| Formula | Symmetry | Functional | Result |
|---|---|---|---|
| trigonal PbBiInSe3 | P3m1 | r²SCAN | cell volume V 174.9 Å³; number of formula units Z 1; volume per atom 29.15 Å³ |
| monoclinic MgCo3O4 | Pm | rigid-ion Morse (force field) | cell volume V (Z = 1) 95.99 Å³ |
| trigonal SnSiSSe3 | P3m1 | optB88-vdW | cell volume V 143.7 Å³; number of formula units Z 1; volume per atom 23.95 Å³ |
| cubic Nb6BiSb | Pm-3 | PET-OMAD-S (machine-learned potential) | cell volume V 146.8 Å³; number of atoms in the cell 8; volume per atom 18.35 Å³ |
| tetragonal ordered Hf0.8Zr0.2 | I4/m | BEEF-vdW | cell volume V (10 atoms) 226.8 Å³; volume per atom 22.68 Å³ |
| orthorhombic RaMg2S3 | Immm | r2SCAN+D4 | cell volume V (Z = 2) 283.8 Å³ |
| tetragonal Hf3VFe4 | P4/mmm | r²SCAN | cell volume V 120.2 Å³; number of atoms in the cell 8 |
| orthorhombic ordered NbZr0.5Ti0.5O4 | Pmm2 | GGA-PBEsol | cell volume V (12 atoms) 124.5 Å³ |
| tetragonal Y2AgGa | P4/mmm | r²SCAN | cell volume V 93.31 Å³; number of formula units Z 1 |
| trigonal Hf4In2BN | P-3m1 | r²SCAN | cell volume V 142.7 Å³; number of atoms in the cell 8 |
| cubic Ti6PdZn | Pm-3 | r²SCAN | cell volume V 128.8 Å³; number of atoms in the cell 8 |
| CsC | P-62m | r2SCAN+D4 | cell volume V 378.8 Å³; number of formula units Z 6 |